[r2SCAN+U+rVV10] VLi2I4 (Cmmm): distance to the convex hull = 3 meV/atom, ρ = 4.62 g/cm^3, ΔE_f with SOC = -1.092 eV atom⁻¹